{"compound": "ordered Sn0.5Ge0.5Te", "space_group": "R-3m", "system": "(10-11)-oriented surface, terminated by half a plane of Ge over Te", "method": "r²SCAN+rVV10", "tensile surface stress averaged over directions [N/m]": -0.1}
{"compound": "AgBC4N4", "space_group": "P-43m", "system": "Pt_B, 1-in-4 replacement", "method": "DFT-HSE06", "remark": "doubtful: it includes the strain energy of another functional's geometry", "substitution energy [eV]": 3.57}